DFT results

Crystal; Space group; Theory; Result
triclinic Cm3Os2O10; P-1, #2; r2SCAN meta-GGA; "O 2p electron count per atom (filled states) 4.8; occupied O 2p band centre relative to E_F -3.86 eV"
Y3NiPt2Pb3; P-62m; r2SCAN meta-GGA; "Pb 6s electron count per atom (filled states) 1.5; occupied Pb 6s band centre relative to E_F -9.23 eV; Pb 6p electron count per atom (filled states) 2.9; occupied Pb 6p band centre relative to E_F -3.03 eV"
monoclinic Cs3NaPt2(CN)8·3H2O; C2/c, #15; r²SCAN+rVV10; "Cs 5p electron count per atom (filled states) 6.0; cesium 5p band centre (filled states only, valence band top at zero) -6.81 eV; Pt 5d electron count per atom (filled states) 8.6; platinum 5d band centre (filled states only, valence band top at zero) -2.96 eV; C 2p electron count per atom (filled states) 2.6; carbon 2p band centre (filled states only, valence band top at zero) -3.96 eV"
triclinic PaBr11; P-1, #2; r²SCAN+rVV10; "Pa 6d electron count per atom (filled states) 2.6; Pa 5f electron count per atom (filled states) 1.6; protactinium 5f band centre (filled states only, valence band top at zero) -1.06 eV; Br 4p electron count per atom (filled states) 5.0; bromine 4p band centre (filled states only, valence band top at zero) -1.69 eV"
monoclinic Ba2Pt2GaSn3; Cm, #8; r2SCAN meta-GGA; "Ba 5p electron count per atom (filled states) 6.0; occupied Ba 5p band centre relative to E_F -14.00 eV; Pt 5d electron count per atom (filled states) 9.1; occupied Pt 5d band centre relative to E_F -3.50 eV; Ga 4s electron count per atom (filled states) 1.4; occupied Ga 4s band centre relative to E_F -6.14 eV"
hexagonal Mg3PtIn3; P63/mmc, #194; r2SCAN meta-GGA; "Pt 5d electron count per atom (filled states) 9.3; occupied Pt 5d band centre relative to E_F -3.84 eV; In 5s electron count per atom (filled states) 1.3; occupied In 5s band centre relative to E_F -5.47 eV; In 5p electron count per atom (filled states) 2.4; occupied In 5p band centre relative to E_F -3.19 eV"
orthorhombic Rh3Pt5; Cmmm, #65; r2SCAN meta-GGA; "Rh 4d electron count per atom (filled states) 8.2; occupied Rh 4d band centre relative to E_F -2.74 eV; Pt 5d electron count per atom (filled states) 8.9; occupied Pt 5d band centre relative to E_F -3.69 eV"
monoclinic Ru2I3Br3; Pm, #6; r²SCAN+rVV10; "Ru 4d electron count per atom (filled states) 7.0; occupied Ru 4d band centre relative to E_F -2.38 eV; I 5p electron count per atom (filled states) 5.0; occupied I 5p band centre relative to E_F -2.66 eV; Br 4p electron count per atom (filled states) 5.2; occupied Br 4p band centre relative to E_F -3.41 eV"